With r²SCAN, we obtain for MgRh2Ir in Cmmm an interband ε2 (3 eV) of 11 and an interband ε2 (5 eV) of 6.0.
Calculations on tetragonal Ga2CuNi2 in P4/mbm with r²SCAN yield an interband ε2 (3 eV) of 11 and an interband ε2 (5 eV) of 11.
Calculations on rhombohedral ordered Hg0.5Cd0.5Se in R3m with r2SCAN+rVV10 yield an interband ε2 (3 eV) of 6.6 and an interband ε2 (5 eV) of 3.8.
With r²SCAN, we obtain for tetragonal Fe4VTa5 in P4/mmm an interband ε2 (3 eV) of 20 and an interband ε2 (5 eV) of 15.
Calculations on rhombohedral Pd3Mg2Si in R-3m with r²SCAN yield an interband ε2 (0.5 eV) of 77, an interband ε2 (0.75 eV) of 62, an interband ε2 (1 eV) of 46, an interband ε2 (1.25 eV) of 34, an interband ε2 (1.5 eV) of 36 and an interband ε2 (2 eV) of 16.
With r²SCAN, we obtain for monoclinic Ga2RhLa2 in C2/m an interband ε2 (0.5 eV) of 56, an interband ε2 (0.75 eV) of 47, an interband ε2 (1 eV) of 40, an interband ε2 (1.25 eV) of 29, an interband ε2 (1.5 eV) of 24 and an interband ε2 (2 eV) of 21.
With r²SCAN, we obtain for monoclinic GaSc4PSe2 in P2/m an interband ε2 (0.5 eV) of 31, an interband ε2 (0.75 eV) of 30, an interband ε2 (1 eV) of 20, an interband ε2 (1.25 eV) of 15, an interband ε2 (1.5 eV) of 13 and an interband ε2 (2 eV) of 11.
With r²SCAN, we obtain for Ag2AuSb in I4/mmm an interband ε2 (3 eV) of 9.2 and an interband ε2 (5 eV) of 5.2.
With r²SCAN, we obtain for Pd3Au5 in Cmmm an interband ε2 (3 eV) of 12 and an interband ε2 (5 eV) of 5.0.
With r²SCAN, we obtain for tetragonal Sn4AgPd3La2 in P-4m2 an interband ε2 (3 eV) of 9.7 and an interband ε2 (5 eV) of 7.7.
Calculations on orthorhombic CuBa2AsP in Cmc21 with r2SCAN+rVV10 yield an interband ε2 (3 eV) of 6.2 and an interband ε2 (5 eV) of 6.9.
With r²SCAN, we obtain for tetragonal PtRu2Y3 in P4/mmm an interband ε2 (3 eV) of 11 and an interband ε2 (5 eV) of 8.7.
Calculations on orthorhombic Ni2Sc2Si3 in Cmcm with r²SCAN yield an interband ε2 (3 eV) of 13 and an interband ε2 (5 eV) of 10.
Calculations on monoclinic AuSb in Cm with r²SCAN yield an interband ε2 (0.5 eV) of 117, an interband ε2 (0.75 eV) of 105, an interband ε2 (1 eV) of 102, an interband ε2 (1.25 eV) of 68, an interband ε2 (1.5 eV) of 49 and an interband ε2 (2 eV) of 25.
Calculations on hexagonal SnFe3Ge2 in P6/mmm with r²SCAN yield an interband ε2 (0.5 eV) of 71, an interband ε2 (0.75 eV) of 52, an interband ε2 (1 eV) of 34, an interband ε2 (1.25 eV) of 33, an interband ε2 (1.5 eV) of 27 and an interband ε2 (2 eV) of 18.
With r²SCAN, we obtain for orthorhombic Ti2ScN3 in Immm an interband ε2 (3 eV) of 2.7 and an interband ε2 (5 eV) of 8.3.
With r²SCAN, we obtain for monoclinic Nb2Ta8Zr in C2/m an interband ε2 (3 eV) of 16 and an interband ε2 (5 eV) of 18.
Calculations on orthorhombic AlMg14Sb in Amm2 with r²SCAN yield an interband ε2 (0.5 eV) of 208, an interband ε2 (0.75 eV) of 125, an interband ε2 (1 eV) of 85, an interband ε2 (1.25 eV) of 47, an interband ε2 (1.5 eV) of 28 and an interband ε2 (2 eV) of 14.
With r²SCAN, we obtain for tetragonal IrFe5 in P4/mmm an interband ε2 (3 eV) of 19 and an interband ε2 (5 eV) of 6.7.
Calculations on tetragonal Bi8Cu3La4 in P-4m2 with r2SCAN+rVV10 yield an interband ε2 (0.5 eV) of 51, an interband ε2 (0.75 eV) of 27, an interband ε2 (1 eV) of 15, an interband ε2 (1.25 eV) of 11, an interband ε2 (1.5 eV) of 9.5 and an interband ε2 (2 eV) of 14.
Calculations on orthorhombic Sn4NiLu in Cmmm with r²SCAN yield an interband ε2 (0.5 eV) of 86, an interband ε2 (0.75 eV) of 54, an interband ε2 (1 eV) of 48, an interband ε2 (1.25 eV) of 39, an interband ε2 (1.5 eV) of 34 and an interband ε2 (2 eV) of 24.
With r²SCAN, we obtain for Ac2Pd2Au in Cmmm an interband ε2 (0.5 eV) of 55, an interband ε2 (0.75 eV) of 41, an interband ε2 (1 eV) of 25, an interband ε2 (1.25 eV) of 20, an interband ε2 (1.5 eV) of 18 and an interband ε2 (2 eV) of 12.
With r²SCAN, we obtain for tetragonal PtIr3Ba2Sb4 in P-4m2 an interband ε2 (0.5 eV) of 44, an interband ε2 (0.75 eV) of 46, an interband ε2 (1 eV) of 29, an interband ε2 (1.25 eV) of 23, an interband ε2 (1.5 eV) of 16 and an interband ε2 (2 eV) of 9.0.
Calculations on Ca2FeAuN in P4/mmm with r²SCAN yield an interband ε2 (0.5 eV) of 15, an interband ε2 (0.75 eV) of 7.8, an interband ε2 (1 eV) of 10, an interband ε2 (1.25 eV) of 11, an interband ε2 (1.5 eV) of 13 and an interband ε2 (2 eV) of 14.